DFT results

| Compound | Space group | Functional | Unit cell volume [Å³] | Number of formula units Z |
|---|---|---|---|---|
| LuCl3 | Cmcm | r²SCAN+rVV10 | 365.6 | 4 |